Calculations on Ba2AuGe3 (space group Fmmm, #69) with DFT (r2SCAN) yield a permittivity at 633 nm (ε1) of 4.0 and a permittivity at 633 nm (ε2) of 16. With DFT (r2SCAN), we obtain for Ca2RhIrSn4 (space group Amm2, #38) a permittivity at 633 nm (ε1) of 2.2 and a permittivity at 633 nm (ε2) of 14. With DFT (r2SCAN), we obtain for CoMn2S4 (space group Fd-3m, #227) a permittivity at 633 nm (ε1) of 5.4 and a permittivity at 633 nm (ε2) of 5.8. With DFT (r2SCAN), we obtain for Rh2PtZn8 (space group Immm) a permittivity at 633 nm (ε1) of -3.7 and a permittivity at 633 nm (ε2) of 17. With DFT (r2SCAN), we obtain for LaInAl3 (space group Imma, #74) a permittivity at 633 nm (ε1) of -15 and a permittivity at 633 nm (ε2) of 31. Calculations on SrAg2BSe4 (space group I222, #23) with DFT (r2SCAN) yield a permittivity at 633 nm (ε1) of 3.5 and a permittivity at 633 nm (ε2) of 1.7. With r2SCAN+rVV10, we obtain for Y3Sb2Se (space group P-3m1, #164) a permittivity at 633 nm (ε1) of 9.4 and a permittivity at 633 nm (ε2) of 7.1. With DFT (r2SCAN), we obtain for Zr3RhAl3Ge2 (space group P-62m, #189) a permittivity at 633 nm (ε1) of 3.5 and a permittivity at 633 nm (ε2) of 23. With DFT (r2SCAN), we obtain for Sc3Ga4Al2 (space group C2/m, #12) a permittivity at 633 nm (ε1) of 1.2 and a permittivity at 633 nm (ε2) of 24. With DFT (r2SCAN), we obtain for HfAg5 (space group C2/m, #12) a permittivity at 633 nm (ε1) of -0.10 and a permittivity at 633 nm (ε2) of 12. Calculations on MgZrPt4Zn2 (space group P4/mmm, #123) with DFT (r2SCAN) yield a permittivity at 633 nm (ε1) of -1.7 and a permittivity at 633 nm (ε2) of 17. With DFT (r2SCAN), we obtain for YNi2Zn5 (space group Immm, #71) a permittivity at 633 nm (ε1) of -10 and a permittivity at 633 nm (ε2) of 13. Calculations on Ca3Ga2Al9 (space group Immm, #71) with DFT (r2SCAN) yield a permittivity at 633 nm (ε1) of -5.0 and a permittivity at 633 nm (ε2) of 30. Calculations on delta-NbN with DFT (r2SCAN) yield a permittivity at 633 nm (ε1) of -24 and a permittivity at 633 nm (ε2) of 6.8. Calculations on Sr2Cu2In3 (space group C2/m) with DFT (r2SCAN) yield a permittivity at 633 nm (ε1) of -12 and a permittivity at 633 nm (ε2) of 17. Calculations on Mg2Ag6Zn (space group P42/mnm, #136) with DFT (r2SCAN) yield a permittivity at 633 nm (ε1) of -17 and a permittivity at 633 nm (ε2) of 3.6.